Formula  Space group  Method  Result
Ni2MnSi  Fm-3m  PET-OMat-S (machine-learned potential)  volume of the unit cell (16 atoms) 183.4 Å³
NiRuNb₂  P4/mmm, tetragonal  hybrid DFT (HSE06)  volume of the unit cell (4 atoms) 58.79 Å³